r2SCAN gives the Cu_Cd defect in Ag₂CdSiSe₄ (space group I-42m) (1 of 4 replaced) (remark: doubtful: the moment doesn't fit the electron count, so bands are partly filled on this k-mesh) a net spin moment of the cell of 0.666 μB and a largest spin moment on one atom of 0.161 μB.
r2SCAN gives the Va_Se[0] defect (site 4 of 4) in NaCr₅Se₈ (space group C2/m) (28-atom supercell) a net spin moment of the cell of 32 μB and a largest spin moment on one atom of 3.530 μB.